According to r²SCAN+rVV10, Au3Bi2In (Cmcm, orthorhombic) has a formation energy relative to the convex hull of 3 meV/atom, a cohesive energy E_c of 3.29 eV atom⁻¹, a N(E_F) of 0.33 per eV per atom, a bare electronic specific heat coefficient γ of 4.68 mJ/(mol K²), a density ρ of 12.85 g/cm3 and a formation energy per atom including spin-orbit coupling of -0.072 eV atom⁻¹. At the r²SCAN+rVV10 level, Bi3Te4 (C2/m, monoclinic) shows a formation energy relative to the convex hull of 107 meV/atom, a cohesive energy E_c of 2.67 eV atom⁻¹, a N(E_F) of 0.38 per eV per atom, a bare electronic specific heat coefficient γ of 6.23 mJ/(mol K²), a density ρ of 7.34 g/cm3 and a formation energy per atom including spin-orbit coupling of -0.099 eV atom⁻¹.